With MACE-MPA-0 (machine-learned potential), we obtain for NiRuAl [P3m1] a lowest optical phonon at the zone centre (negative if imaginary) of 116.9 cm⁻¹.
With PBEsol, we obtain for Mg$_{2}$N$_{2}$Pb [P$\bar{3}$m1] a lowest optical phonon at the zone centre (negative if imaginary) of 63.65 cm⁻¹.